GeS in Imma, at 6 GPa by rev-vdW-DF2 => calculated band gap 0.00 eV [experimental value: GeS (orthorhombic, Pnma) at ambient pressure: band gap 1.65 eV (direct)]
MoMnIr2 in P4/mmm, neutral Mo vacancy, 32-atom cell, from the pure elements by r²SCAN (remark: doubtful: it includes the strain energy of another functional's geometry) => defect formation energy 1.54 eV
BeSiAs2 in Pca21 by a fit to the RPA's screening (on r2SCAN's bands) => inverse range of the screening 1.23 Å⁻¹
orthorhombic CsHgPo in Immm by r2SCAN+rVV10 => colour CIELAB (L*) 60, colour CIELAB (a*) 4, colour CIELAB (b*) -6, colour CIELAB (C*) 7
SrAgBiSe3 in P21/m by r2SCAN+rVV10 => bulk over shear modulus 2.02, longitudinal sound speed 3.39 km/s, transverse sound speed 1.85 km/s, mean sound speed 2.07 km/s, Debye temperature 205 K, minimum lattice thermal conductivity 0.44 W/(m K)
TeSO4 in Ima2, electrons by r2SCAN+SOC => highest power factor over relaxation time (300 K) 15 ×10¹⁰ W/(m K² s), highest power factor over relaxation time (600 K) 30 ×10¹⁰ W/(m K² s), highest power factor over relaxation time (900 K) 41 ×10¹⁰ W/(m K² s)
rhombohedral NiCo3As3S5 in R3 by r²SCAN => magnetisation 0.13 T, spin polarisation at Fermi level 100 %
rhombohedral barium lanthanum telluride (BaLaTe2) in R-3m, under biaxial strain of +2% in the (0001) plane, other dimensions fixed by PBEsol => lowest optical phonon at the zone centre (negative if imaginary) 80.32 cm⁻¹
monoclinic C9H14N2O2 in P2_1 by r2SCAN+rVV10 => electron density of states mass 5.5 m_e, effective density of conduction states at 300 K 3.2e+20 per cm³, distance to the next conduction band 0.05 eV, hole mass 5.7 m_e, hole density of states mass 7.3 m_e, effective density of valence states at 300 K 5e+20 per cm³
hexagonal Y-Rh-Al-Sn compound Y3RhAl3Sn2 in P-62m by PBEsol => density of states within about 0.2 eV of the Fermi level 0.270 states/eV per atom, shear modulus (Hill average) 60.56 GPa, Young's modulus (Hill average) 147.9 GPa, elastic constant C11 145.3 GPa, elastic constant C12 48.08 GPa, elastic constant C13 61.49 GPa
Hf2Si on Si(111) by r2SCAN with HSE06 band edges => electron barrier 0.522 eV, hole barrier 0.597 eV
HfRh4Zn2Si in P4/mmm by r²SCAN => nearest neighbours (Rh–Si) 2.55 Å, nearest neighbours (Rh–Zn) 2.55 Å, nearest neighbours (Hf–Rh) 2.71 Å
trigonal Ta-Cr-In compound Ta3Cr8In in P3m1 by r²SCAN => mean interband ε2 from 800 to 2500 nm 53
KPaTe2 in R-3m by r2SCAN+rVV10 => field gradient Vzz (K) -0.94 ×10²¹ V/m², field gradient's asymmetry (K) 0.10, quadrupole coupling size (K) 1.38 MHz, highest NQR line (K) 0.689 MHz, field gradient Vzz (Te) -1.48 ×10²¹ V/m², field gradient's asymmetry (Te) 0.41
cubic lithium manganese nickel germanide (LiMnNiGe) in F-43m by r²SCAN => mean Bader charge (Li) 0.83 e, mean Bader charge (Mn) 0.53 e, mean Bader charge (Ni) -0.68 e, mean Bader charge (Ge) -0.68 e
tetragonal Hf-Rh-Zn compound Hf2RhZn in P4/mmm by r²SCAN => mean Bader basin volume (Hf) 14.6 Å³, mean Bader basin volume (Rh) 23.1 Å³, mean Bader basin volume (Zn) 17.7 Å³
monolayer WS2 on Fe(110) by r2SCAN+rVV10 => unrelaxed work of separation 1.330 J/m², spacing 2.186 Å, work function of the contact 4.978 eV, change of vacuum level on adding the sheet -0.396 eV
monoclinic Cs2GeSe3 (20-1) in C2/m, outermost layer Cs, subsurface Se by r2SCAN+rVV10 => tensile surface stress averaged over directions -0.2 N/m
calcium ferrite-type CaAl2O4 in Pnma by HSEsol => energy of formation -3.24 eV per atom [experimental value: CaAl2O4 (orthorhombic): formation enthalpy -2326 kJ/mol]
NdNi4Si in Cmmm by PBEsol => energy of formation -0.57 eV per atom
monoclinic (NH4)2Mg(SO4)2·6H2O in P2_1/c by r2SCAN+rVV10 => energy above hull 0.0 meV/atom, cohesive energy 3.86 eV/atom, density 1.79 g/cm³ [experimental value: density 1.7 g/cm³ (boussingaultite)]
tetragonal Ti-Co-Ni compound Ti2CoNi in P4/mmm by r²SCAN => quadrupole coupling size (Co) 13.3 MHz, highest NQR line (Co) 2.78 MHz, field gradient Vzz (Ni) -0.81 ×10²¹ V/m², field gradient's asymmetry (Ni) 0.37, quadrupole coupling size (Ni) 3.19 MHz, highest NQR line (Ni) 1.63 MHz
AgZnAsO4 in I-4 by r²SCAN => largest shear thickness coupling k2 22.5 %, largest clamped film e31f 1.00 C/m², largest harvesting figure 12.8 GPa
hexagonal Ti-Pt compound Ti5Pt3 in P6_3/mcm by r²SCAN => energy of formation -0.85 eV per atom